Calculated properties

When Ag₆AuSn (P6̄m2) is calculated with DFT-r2SCAN, the unit cell volume is 144.2 Å³ and the number of formula units Z is 1.
When Sr₅As₂ (C2/c) is calculated with r2SCAN+rVV10, the cell volume V is 1023 Å³, the number of formula units Z is 4 and the volume per atom is 36.55 Å³.